First-principles data

* HgSnGeAsP (Pm): hybrid DFT (HSE06) volume of the unit cell (Z = 1) 125.9 Å³
* Cs2KCl3 (P-3m1): DFT (LDA) volume of the conventional unit cell (Z = 1) 208.0 Å³
* Ge₅Sn (R32): DFT (PBE) conventional cell volume (hexagonal axes) 374.1 Å³, number of formula units Z 3
* HgZn₃S₄ (P3m1): DFT (LDA) unit cell volume 160.5 Å³, number of formula units Z 1
* Sr₆STeSe₄ (C2/m): DFT (r2SCAN) cell volume V (24 atoms) 754.0 Å³, volume per atom 31.42 Å³
* Sr₂TbMoO₆ (C2/m): r2SCAN+U conventional cell volume 281.4 Å³, number of atoms in the cell 20
* Ta₃W₄Ti (Pmm2): DFT (r2SCAN) unit cell volume (Z = 1) 135.7 Å³
* YNbSi2 (Pmn21): PET-MAD-S 1.6 (machine-learned potential) unit-cell volume (8 atoms) 144.4 Å³, volume per atom 18.05 Å³
* In₅Al₃N₈ (P1): PET-OMat-S (machine-learned potential) volume of the unit cell 220.6 Å³, number of formula units Z 1
* LaIrB (P4/nmm): DFT (PBE) unit cell volume (6 atoms) 122.3 Å³
* Rb₂CdF₄ (I4/mmm): DFT (LDA) cell volume 252.3 Å³, number of formula units Z 2
* B2 SrO: DFT (r2SCAN) unit cell volume 30.09 Å³, number of formula units Z 1
* Na₂SnGeTe₄ (Fmm2): DFT (r2SCAN) conventional cell volume 1189 Å³, number of formula units Z 4
* TiMnSn (P4/nmm): DFT (r2SCAN) cell volume V (Z = 2) 111.8 Å³, volume per atom 18.64 Å³
* ordered Ga₁.₅Al₀.₅NAs (Cmm2): DFT (PBEsol) conventional cell volume 259.4 Å³, number of atoms in the cell 16, volume per atom 16.21 Å³
* ordered HgS₀.₂₅Se₀.₅Te₀.₂₅ (P4/mmm): DFT (PBEsol) unit cell volume 188.6 Å³, number of atoms in the cell 8